Calculated properties

According to DFT (r2SCAN), Ca<sub>3</sub>MgPd<sub>8</sub> in No. 160 has a free-carrier plasma energy without interband screening of 3.79 eV, a minimum principal-axis bare plasma energy ħω_p,min of 3.73 eV, a lowest plasmon energy of 8.74 eV, a −ε′/ε″ (633 nm) of 0.56, a solar-weighted absorptance of an optically thick sample of 37 % and a fraction of daylight transmitted by a 10-nm-thick film of 32 %. According to DFT (r2SCAN), IrIn<sub>5</sub> in No. 51 has a free-carrier plasma energy without interband screening of 4.79 eV, a minimum principal-axis bare plasma energy ħω_p,min of 3.67 eV, a lowest plasmon energy of 12.40 eV, a −ε′/ε″ (633 nm) of 0.35, a solar-weighted absorptance of an optically thick sample of 33 % and a fraction of daylight transmitted by a 10-nm-thick film of 14 %. At the DFT (r2SCAN) level, Sr2Pt3CuAl4 in P-4m2 shows a free-carrier plasma energy without interband screening of 4.66 eV, a minimum principal-axis bare plasma energy ħω_p,min of 3.45 eV, a lowest plasmon energy of 13.71 eV, a −ε′/ε″ (633 nm) of 0.85, a solar-weighted absorptance of an optically thick sample of 30 % and a fraction of daylight transmitted by a 10-nm-thick film of 33 %. At the DFT (r2SCAN) level, Ca<sub>6</sub>AgGa<sub>2</sub> in No. 136 shows a free-carrier plasma energy without interband screening of 1.77 eV, a minimum principal-axis bare plasma energy ħω_p,min of 1.32 eV, a lowest plasmon energy of 10.57 eV, a −ε′/ε″ (633 nm) of 0.89, a solar-weighted absorptance of an optically thick sample of 34 % and a fraction of daylight transmitted by a 10-nm-thick film of 38 %. At the r2SCAN+rVV10 level, Ca<sub>2</sub>SbS in No. 166 shows a free-carrier plasma energy without interband screening of 3.72 eV, a minimum principal-axis bare plasma energy ħω_p,min of 0.18 eV, a lowest plasmon energy of 2.36 eV, an onset of interband transitions of 0.71 eV, a width of the transparent window on the high-energy side of the plasmon of 0.00 eV and a solar-weighted absorptance of an optically thick sample of 56 %. According to DFT (r2SCAN), Ni5PtZn2 in Cmmm has a free-carrier plasma energy without interband screening of 5.34 eV, a minimum principal-axis bare plasma energy ħω_p,min of 5.12 eV, a −ε′/ε″ (633 nm) of 0.48, a solar-weighted absorptance of an optically thick sample of 32 %, a fraction of daylight transmitted by a 10-nm-thick film of 22 % and a hyperbolic bandwidth of 0.00 eV. According to DFT (r2SCAN), Sc2FeZn3 in R-3m has a free-carrier plasma energy without interband screening of 4.06 eV, a minimum principal-axis bare plasma energy ħω_p,min of 3.73 eV, a lowest plasmon energy of 13.75 eV, a −ε′/ε″ (633 nm) of 0.34, a solar-weighted absorptance of an optically thick sample of 41 % and a fraction of daylight transmitted by a 10-nm-thick film of 32 %. At the DFT (r2SCAN) level, PrAu2Si2 in I4/mmm, no. 139 shows a free-carrier plasma energy without interband screening of 5.19 eV, a lowest plasmon energy of 14.75 eV, a solar-weighted absorptance of an optically thick sample of 45 %, a fraction of daylight transmitted by a 10-nm-thick film of 25 %, a hyperbolic bandwidth of 0.00 eV and an average interband dielectric loss factor ε″ over the 800–2500 nm band of 21.